r2SCAN+rVV10 with HSE06 band edges run on C2/m Ga4GeO8(001) on I4/mmm Ba2ZnN2(001) finished: valence-band offset (Ga4GeO8 minus Ba2ZnN2) = -4.45 eV, conduction-band offset (Ga4GeO8 minus Ba2ZnN2) = -1.39 eV
r2SCAN with HSE06 band edges run on Y3ScO6 [No. 36], v_Y, site 8b at 0.2 0.39 0.05 finished: (+2/+1) CTL above the VBM = 0.67 eV, (+2/+1) CTL below the CBM = 4.73 eV, (+1/0) CTL above the VBM = 1.01 eV, (+1/0) CTL below the CBM = 4.38 eV, (0/-1) CTL above the VBM = 1.17 eV, (0/-1) CTL below the CBM = 4.23 eV
r²SCAN run on FeCo2NiSe6 [No. 146], Ni_Co⁰ (site 1 of 2), 30-atom cell finished: mean outward displacement of first-shell atoms from the defect site = 0.026 Å, maximum displacement of a host atom from its unrelaxed position = 0.033 Å
HSE06 + SOC run on YScO2S [No. 99], n-type carriers finished: Seebeck coefficient (1e+18 cm⁻³ doping, 300 K) = -530 μV/K, Seebeck coefficient (1e+19 cm⁻³ doping, 300 K) = -333 μV/K, Seebeck coefficient (1e+20 cm⁻³ doping, 300 K) = -152 μV/K, Seebeck coefficient (1e+21 cm⁻³ doping, 300 K) = -48 μV/K